Calculated properties

compound & symmetry & system & method & result & measured \\
\hline
GaCuGe$_2$P$_4$ & No. 111 & - & r2SCAN+rVV10, harmonic & ratio of the lowest phonon gap's upper edge to its lower (1 if there is no gap) by r2SCAN 1.34; zero-point energy by r2SCAN 47.0 meV per atom; vibrational entropy at 298 K by r2SCAN 203.2 J/(mol K) & - \\
BeCo$_2$Mo$_3$C & No. 227 & - & r2SCAN, harmonic & ratio of the lowest phonon gap's upper edge to its lower (1 if there is no gap) by r2SCAN 1.03; zero-point energy by r2SCAN 54.8 meV per atom; vibrational entropy at 298 K by r2SCAN 158.9 J/(mol K) & - \\
OsNb$_{15}$B$_{16}$ & No. 35 & - & r2SCAN, harmonic & ratio of the lowest phonon gap's upper edge to its lower (1 if there is no gap) by r2SCAN 1.48; zero-point energy by r2SCAN 72.7 meV per atom; vibrational entropy at 298 K by r2SCAN 518 J/(mol K) & - \\
scheelite VScO$_4$ & - & - & r2SCAN, harmonic & ratio of the lowest phonon gap's upper edge to its lower (1 if there is no gap) by r2SCAN 1.3; zero-point energy by r2SCAN 74.8 meV per atom; vibrational entropy at 298 K by r2SCAN 100.8 J/(mol K) & - \\
Na2HgF6 & Pnnm & - & harmonic phonons (r2SCAN, with PBEsol's Born charges) & ratio of the lowest phonon gap's upper edge to its lower (1 if there is no gap) by r2SCAN 1.15; zero-point energy by r2SCAN 41.6 meV per atom; vibrational entropy at 298 K by r2SCAN 268.2 J/(mol K); harmonic heat capacity at 298 K by r2SCAN 198.9 J/(mol K); harmonic heat capacity per volume at 298 K by r2SCAN 2.502 MJ/(m³·K) & - \\
MgIn2N2 & R-3m & - & r2SCAN, harmonic & ratio of the lowest phonon gap's upper edge to its lower (1 if there is no gap) by r2SCAN 1; zero-point energy by r2SCAN 53.4 meV per atom; vibrational entropy at 298 K by r2SCAN 118.0 J/(mol K) & - \\
alpha-Al$_2$O$_3$ & - & - & r2SCAN, harmonic & ratio of the lowest phonon gap's upper edge to its lower (1 if there is no gap) by r2SCAN 1; zero-point energy by r2SCAN 93.3 meV per atom; vibrational entropy at 298 K by r2SCAN 51.0 J/(mol K) & standard entropy 50.92 J/(mol K) (alpha, 298.15 K) \\
CoMn$_2$B$_2$ & No. 127 & - & r2SCAN, harmonic & ratio of the lowest phonon gap's upper edge to its lower (1 if there is no gap) by r2SCAN 1.51; zero-point energy by r2SCAN 67.9 meV per atom; vibrational entropy at 298 K by r2SCAN 84.5 J/(mol K); harmonic heat capacity per volume at 298 K by r2SCAN 3.485 MJ/(m³·K) & - \\
TaTiC$_2$ & No. 141 & - & r2SCAN, harmonic & ratio of the lowest phonon gap's upper edge to its lower (1 if there is no gap) by r2SCAN 1.18; zero-point energy by r2SCAN 75.7 meV per atom; vibrational entropy at 298 K by r2SCAN 66.8 J/(mol K) & - \\
K$_5$RbSi$_6$B$_{18}$ & No. 156 & - & r2SCAN, harmonic & ratio of the lowest phonon gap's upper edge to its lower (1 if there is no gap) by r2SCAN 1.05; zero-point energy by r2SCAN 91.6 meV per atom; vibrational entropy at 298 K by r2SCAN 411 J/(mol K) & - \\
ZnSiAsP & I212121 & - & r2SCAN, harmonic & ratio of the lowest phonon gap's upper edge to its lower (1 if there is no gap) by r2SCAN 1.15; zero-point energy by r2SCAN 46.6 meV per atom; vibrational entropy at 298 K by r2SCAN 104.4 J/(mol K) & - \\
In$_2$TlF$_7$ & No. 12 & - & r2SCAN+rVV10, harmonic & ratio of the lowest phonon gap's upper edge to its lower (1 if there is no gap) by r2SCAN 1; zero-point energy by r2SCAN 44.0 meV per atom; vibrational entropy at 298 K by r2SCAN 302 J/(mol K) & - \\
stannite-type InZn$_2$CuS$_4$ & - & - & r2SCAN, harmonic & ratio of the lowest phonon gap's upper edge to its lower (1 if there is no gap) by r2SCAN 1.44; zero-point energy by r2SCAN 37.6 meV per atom; vibrational entropy at 298 K by r2SCAN 248.8 J/(mol K) & - \\
Nb$_3$Ge$_2$ & No. 127 & - & r2SCAN+rVV10, harmonic & ratio of the lowest phonon gap's upper edge to its lower (1 if there is no gap) by r2SCAN 1; zero-point energy by r2SCAN 35.2 meV per atom; vibrational entropy at 298 K by r2SCAN 149.5 J/(mol K) & - \\
HgIn4P4S & R3m & - & r2SCAN, harmonic & ratio of the lowest phonon gap's upper edge to its lower (1 if there is no gap) by r2SCAN 1.19; zero-point energy by r2SCAN 35.8 meV per atom; vibrational entropy at 298 K by r2SCAN 346 J/(mol K) & - \\
HfSc$_5$N$_5$ & No. 12 & element: N & r2SCAN, harmonic & ratio of the lowest phonon gap's upper edge to its lower (1 if there is no gap) by r2SCAN 1.04; zero-point energy by r2SCAN 66.0 meV per atom; vibrational entropy at 298 K by r2SCAN 187 J/(mol K); mean frequency of N's vibrations by r2SCAN 477 cm⁻¹; mean force constant of N by r2SCAN 192 N/m; root-mean-square displacement of N along one axis at 0 K by r2SCAN 0.0515 Å & - \\
InO & No. 139 & - & r2SCAN, harmonic & ratio of the lowest phonon gap's upper edge to its lower (1 if there is no gap) by r2SCAN 1.14; zero-point energy by r2SCAN 52.2 meV per atom; vibrational entropy at 298 K by r2SCAN 50.0 J/(mol K) & - \\
Sc$_5$SiTe$_4$ & No. 166 & element: Te & r2SCAN+rVV10, harmonic & ratio of the lowest phonon gap's upper edge to its lower (1 if there is no gap) by r2SCAN 1.14; zero-point energy by r2SCAN 30.7 meV per atom; vibrational entropy at 298 K by r2SCAN 339 J/(mol K); mean frequency of Te's vibrations by r2SCAN 116 cm⁻¹; mean force constant of Te by r2SCAN 115 N/m; root-mean-square displacement of Te along one axis at 0 K by r2SCAN 0.0365 Å & - \\
MgZr3N4 & Pm-3m & element: Mg & r2SCAN, harmonic & ratio of the lowest phonon gap's upper edge to its lower (1 if there is no gap) by r2SCAN 1.07; zero-point energy by r2SCAN 66.4 meV per atom; vibrational entropy at 298 K by r2SCAN 137.6 J/(mol K); mean frequency of Mg's vibrations by r2SCAN 296 cm⁻¹; mean force constant of Mg by r2SCAN 130 N/m; root-mean-square displacement of Mg along one axis at 0 K by r2SCAN 0.0497 Å & - \\
Hf$_3$B$_2$Te & No. 194 & - & r2SCAN, harmonic & ratio of the lowest phonon gap's upper edge to its lower (1 if there is no gap) by r2SCAN 2.34; zero-point energy by r2SCAN 48.4 meV per atom; vibrational entropy at 298 K by r2SCAN 165.6 J/(mol K) & - \\
ordered Sc$_{1.5}$In$_{0.5}$N & No. 194 & element: In, at: M & r2SCAN, harmonic & ratio of the lowest phonon gap's upper edge to its lower (1 if there is no gap) by r2SCAN 1.14; zero-point energy by r2SCAN 56.4 meV per atom; vibrational entropy at 298 K by r2SCAN 64.8 J/(mol K); lowest phonon at M (negative if imaginary) by r2SCAN 70 cm⁻¹; mean frequency of In's vibrations by r2SCAN 101 cm⁻¹; mean force constant of In by r2SCAN 76 N/m & - \\
CaRhBi2 & P4/nmm & - & r2SCAN+rVV10, harmonic & ratio of the lowest phonon gap's upper edge to its lower (1 if there is no gap) by r2SCAN 1.16; zero-point energy by r2SCAN 20.3 meV per atom; vibrational entropy at 298 K by r2SCAN 177.6 J/(mol K) & - \\
TaTi$_3$N$_4$ & No. 221 & - & r2SCAN, harmonic & ratio of the lowest phonon gap's upper edge to its lower (1 if there is no gap) by r2SCAN 1.83; zero-point energy by r2SCAN 67.4 meV per atom; vibrational entropy at 298 K by r2SCAN 148.8 J/(mol K) & - \\
CuRu$_5$V$_3$Ge & No. 160 & element: Ge & r2SCAN, harmonic & ratio of the lowest phonon gap's upper edge to its lower (1 if there is no gap) by r2SCAN 1; zero-point energy by r2SCAN 37.0 meV per atom; vibrational entropy at 298 K by r2SCAN 283 J/(mol K); mean frequency of Ge's vibrations by r2SCAN 202 cm⁻¹; mean force constant of Ge by r2SCAN 190 N/m; root-mean-square displacement of Ge along one axis at 0 K by r2SCAN 0.0359 Å & - \\
Ga$_2$Be$_2$O$_5$ & No. 46 & - & r2SCAN, harmonic & ratio of the lowest phonon gap's upper edge to its lower (1 if there is no gap) by r2SCAN 1; zero-point energy by r2SCAN 88.4 meV per atom; vibrational entropy at 298 K by r2SCAN 118.8 J/(mol K) & - \\
Sc7HfIr16Al8 & Fm-3m & - & r2SCAN, harmonic & ratio of the lowest phonon gap's upper edge to its lower (1 if there is no gap) by r2SCAN 1.12; zero-point energy by r2SCAN 38.0 meV per atom; vibrational entropy at 298 K by r2SCAN 938 J/(mol K) & - \\
Y$_2$SiO$_4$Te & No. 57 & - & r2SCAN, harmonic & ratio of the lowest phonon gap's upper edge to its lower (1 if there is no gap) by r2SCAN 1.08; zero-point energy by r2SCAN 66.9 meV per atom; vibrational entropy at 298 K by r2SCAN 176.0 J/(mol K) & - \\
W$_3$Si$_4$ & No. 139 & - & r2SCAN, harmonic & ratio of the lowest phonon gap's upper edge to its lower (1 if there is no gap) by r2SCAN 1.23; zero-point energy by r2SCAN 49.0 meV per atom; vibrational entropy at 298 K by r2SCAN 160.3 J/(mol K) & - \\
Ti$_2$Ho$_2$O$_7$ pyrochlore & - & - & r2SCAN, harmonic & ratio of the lowest phonon gap's upper edge to its lower (1 if there is no gap) by r2SCAN 1.15; zero-point energy by r2SCAN 63.3 meV per atom; vibrational entropy at 298 K by r2SCAN 243 J/(mol K) & - \\
Ga$_2$Zn$_{15}$Y$_2$ & No. 166 & - & r2SCAN, harmonic & ratio of the lowest phonon gap's upper edge to its lower (1 if there is no gap) by r2SCAN 1; zero-point energy by r2SCAN 25.8 meV per atom; vibrational entropy at 298 K by r2SCAN 707 J/(mol K) & - \\
Ag2CdSnSe2S2 & C2 & - & r2SCAN, harmonic & ratio of the lowest phonon gap's upper edge to its lower (1 if there is no gap) by r2SCAN 1.08; zero-point energy by r2SCAN 26.5 meV per atom; vibrational entropy at 298 K by r2SCAN 336.8 J/(mol K) & - \\
InZn$_2$AsN$_4$ & No. 121 & - & r2SCAN, harmonic & ratio of the lowest phonon gap's upper edge to its lower (1 if there is no gap) by r2SCAN 1.44; zero-point energy by r2SCAN 71.5 meV per atom; vibrational entropy at 298 K by r2SCAN 152.0 J/(mol K) & - \\